According to r2SCAN meta-GGA, neodymium magnesium carbide (Nd6Mg23C) [Fm-3m, no. 225] has an intraband plasma frequency of 1.76 eV, a square root of the mean-square Fermi velocity of 2.16 ×10⁵ m/s and a ρ0 × λ of 39.8 ×10⁻¹⁶ Ω m².
At the r2SCAN meta-GGA level, Zr5MnRu4 intermetallic [P4/mmm, no. 123] shows an intraband plasma frequency of 3.75 eV, a square root of the mean-square Fermi velocity of 4.46 ×10⁵ m/s, a ρ0 × λ of 16.8 ×10⁻¹⁶ Ω m², a min. plasma freq. of 3.44 eV, a max. plasma freq. of 3.90 eV and a resistivity × MFP along the best axis of 15.2 ×10⁻¹⁶ Ω m².
At the r2SCAN meta-GGA level, magnesium copper germanide (Mg2Cu2Ge) [C2/c, no. 15] shows an intraband plasma frequency of 4.94 eV, a square root of the mean-square Fermi velocity of 7.82 ×10⁵ m/s, a ρ0 × λ of 16.6 ×10⁻¹⁶ Ω m², a min. plasma freq. of 3.87 eV, a max. plasma freq. of 5.56 eV and a resistivity × MFP along the best axis of 13.1 ×10⁻¹⁶ Ω m².
At the r2SCAN meta-GGA level, SrMgIn6 intermetallic [Amm2, no. 38] shows an intraband plasma frequency of 4.87 eV, a square root of the mean-square Fermi velocity of 7.04 ×10⁵ m/s, a ρ0 × λ of 16.2 ×10⁻¹⁶ Ω m², a min. plasma freq. of 4.43 eV, a max. plasma freq. of 5.32 eV and a resistivity × MFP along the best axis of 15.2 ×10⁻¹⁶ Ω m².
According to r2SCAN meta-GGA, Mn3Pd7Cu2 [Fmmm] has an intraband plasma frequency of 4.22 eV, a square root of the mean-square Fermi velocity of 5.36 ×10⁵ m/s, a ρ0 × λ of 15.6 ×10⁻¹⁶ Ω m², a min. plasma freq. of 3.93 eV, a max. plasma freq. of 4.61 eV and a resistivity × MFP along the best axis of 13.4 ×10⁻¹⁶ Ω m².
At the r2SCAN meta-GGA level, fluorite-type PtAl2 shows an intraband plasma frequency of 8.19 eV, a square root of the mean-square Fermi velocity of 10.8 ×10⁵ m/s and a ρ0 × λ of 8.16 ×10⁻¹⁶ Ω m².
According to r2SCAN meta-GGA, Ti4WRh3 [P4/mmm] has an intraband plasma frequency of 4.14 eV, a square root of the mean-square Fermi velocity of 3.48 ×10⁵ m/s, a ρ0 × λ of 10.7 ×10⁻¹⁶ Ω m², a min. plasma freq. of 2.63 eV, a max. plasma freq. of 4.71 eV and a resistivity × MFP along the best axis of 8.22 ×10⁻¹⁶ Ω m².
At the r2SCAN meta-GGA level, scandium manganese antimonide (Sc6MnSb2) [P-62m, no. 189] shows an intraband plasma frequency of 1.66 eV, a square root of the mean-square Fermi velocity of 2.25 ×10⁵ m/s, a ρ0 × λ of 42.5 ×10⁻¹⁶ Ω m², a min. plasma freq. of 1.37 eV, a max. plasma freq. of 2.12 eV and a resistivity × MFP along the best axis of 27.0 ×10⁻¹⁶ Ω m².